Simulation summary

According to r²SCAN+rVV10, rock-salt sodium iodide (100) covered by CsCl-type NdCd(110) (remark: this method failed a lab check: work of separation) has an ideal work of separation (W_sep) of 0.41 J/m^2.
At the r²SCAN+rVV10 level, Ag(111) on SnO2(110) (rutile structure) (remark: this method failed a lab check: a work of adhesion's change between two substrates) shows a separation work of 1.28 J/m^2, a work of adhesion (capped at twice the metal surface energy) of 1.28 J/m^2 and a wetting angle of 88.2 degrees.